DFT results

Within DFT-r2SCAN, the (O_{N} + Be_{B}) complex in cubic BN is found to have a lowest energy found relative to the nearest pair (charge 0, 2.99 Å apart) of 0.83 eV.
Al3AuFe2 (space group No. 123) was studied in DFT-r2SCAN (remark: With all its spins parallel, the crystal lies 40 meV per spin above this order in r2SCAN, which is far less than in the model. So its spins don't follow the model, and none of these values can be relied on), where its mean spins with what they induce (Fe) equals 1.4 μB.
Within DFT-r2SCAN, Zn3CdS3Te (space group No. 156) (+1.5% uniaxial strain along [1-100]) is found to have a computed smallest direct gap of 0.634 eV.
HgCuAgGeTe4 (space group No. 82) (+0.8% uniaxial strain along [110]) was studied in DFT-HSE06, where its computed smallest direct gap equals 0.195 eV.
Ga3AgAs2Se2 (space group No. 115) was studied in DFT-r2SCAN, where its mean electron effective mass equals 0.06 electron masses.
Y2VO8As (space group No. 119) was studied in DFT-HSE06, where its electronic permittivity equals 3.49, its refractive index equals 1.87, its birefringence equals 0.152, its reflectance below the gap equals 0.091 and its electronic polarisability equals 17.1 Å³ per formula unit.
Within DFT-PBEsol, ZnZrHfMg (space group No. 99) is found to have a lowest optical phonon at the zone centre (negative if imaginary) of 104.5 cm⁻¹, a resistivity from phonons at 300 K (in the basal plane) of 41.30 μΩ cm, a resistivity from phonons at 300 K (along c) of 92.71 μΩ cm, an electron-phonon coupling constant λ of 0.652 and an electrons' mean free path at 300 K of 3.151 nm.
Within r2SCAN with HSE06 band edges, the point defect Mo_{i} in Si2CN4 (space group No. 41) is found to have a zero phonon line (electron capture at charge +1) of 3.64 eV, a relaxation energy (electron capture at charge +1) of 1.21 eV, a mean phonon energy (electron capture at charge +1) of 65 meV, a lower bound on the Huang Rhys factor (electron capture at charge +1) of 18.4, a classical barrier to nonradiative capture (electron capture at charge +1) of 1.23 eV and an emission peak if radiative (electron capture at charge +1) of 2.43 eV.
Ca2Cu5Al5 (space group Pmmm) was studied in DFT-r2SCAN, where its states at the Fermi level equals 0.36 per eV per atom.
Within DFT-r2SCAN, Pt2Nb5Ti (space group No. 115) is found to have an elastic constant (C11) of 393 GPa, an elastic constant (C12) of 129 GPa, an elastic constant (C13) of 117 GPa, an elastic constant (C33) of 387 GPa, an elastic constant (C44) of 71.7 GPa and an elastic constant (C66) of 75.3 GPa.
AlRh3Sc2 (space group No. 123) was studied in DFT-r2SCAN, where its unscreened plasma energy of free electrons equals 3.14 eV, its least unscreened plasma energy over polarisations equals 1.82 eV, its lowest plasmon equals 14.33 eV, its plasmonic quality −ε1/ε2 at 633 nm equals 0.13, its sunlight absorbed by an opaque piece equals 44 % and its daylight through a 10 nm film equals 35 %.
Within r2SCAN+U, Ba4Ag2Mn2O17As4 (space group No. 1) is found to have a mean electron effective mass of 11.00 electron masses.
Within DFT-r2SCAN, AlCuLaGe2 (space group No. 119) is found to have a density of 6.43 g/cm³.
Within DFT-r2SCAN, ScCoC (space group C2/m) is found to have a reflectance (450 nm) of 49 %, a reflectance (550 nm) of 50 %, a reflectance (633 nm) of 53 % and a reflectance (650 nm) of 54 %.
Within DFT-r2SCAN, K2HAsO4·6H2O (space group No. 9) is found to have an electronic permittivity of 2.18, an ionic permittivity of 2.98, a refractive index of 1.48, a birefringence of 0.017, a reflectance below the gap of 0.037 and an electronic polarisability of 18.2 Å³ per formula unit.
Within DFT-r2SCAN, Zn3La (space group No. 63) is found to have a permittivity at 633 nm (ε1) of -4.6 and a permittivity at 633 nm (ε2) of 29.
Al3InSb4 (space group No. 139) was studied in DFT-PBEsol, where its density of states within about 0.2 eV of the Fermi level equals 0.535 states/eV per atom, its shear modulus (Hill average) equals 16.75 GPa, its Young's modulus (Hill average) equals 46.30 GPa, its elastic constant C11 equals 136.0 GPa, its elastic constant C12 equals 30.00 GPa and its elastic constant C13 equals 30.36 GPa.
Within DFT-r2SCAN, CaC2O2N2 (space group R3c) is found to have a mean on site force constant (Ca) of 102 N/m, a mean on site force constant (C) of 861 N/m, a mean on site force constant (O) of 382 N/m and a mean on site force constant (N) of 614 N/m.
Within DFT-r2SCAN, L21 InCu2Tm is found to have an interband ε2 (3 eV) of 14 and an interband ε2 (5 eV) of 9.0.
Mg5Cu2Ga5 (space group C2/m) was studied in DFT-r2SCAN, where its resistivity times mean free path along worst axis equals 14.7 ×10⁻¹⁶ Ω m².
Within DFT-r2SCAN, AlGaCo2Fe2Ti2 (space group No. 115) is found to have an elastic constant (C11) of 404 GPa, an elastic constant (C12) of 106 GPa, an elastic constant (C13) of 119 GPa, an elastic constant (C33) of 391 GPa, an elastic constant (C44) of 149 GPa and an elastic constant (C66) of 136 GPa.
SiBiTe3 (space group No. 162) was studied in vdW-DF-C09, where its mean electron effective mass equals 0.18 electron masses.
Within r2SCAN shifted to the HSE06 gap, ReZnLi4O6 (space group No. 5) is found to have a refractive index at 589 nm (along b) of 0.20, a refractive index at 589 nm (along a) of 1.27 and a refractive index at 589 nm (perpendicular to the ab plane) of 2.30.
The point defect V_{Se}^{0} in Zn7MgSe8 (space group No. 216) (site 16e at 0.13 0.13 0.13, Se-rich) was studied in DFT-r2SCAN, where its unrelaxed formation energy equals 4.55 eV and its change of net moment equals 0.0 μB.